Li3AlF6 [Pna21] by DFT (r2SCAN) → ΔH$_f$ -3.47 eV per atom [lab value: formation enthalpy -3383.6 kJ/mol (298 K)]
TiTaNb2 [P4mm] by DFT (r2SCAN) → ΔH$_f$ 0.04 eV per atom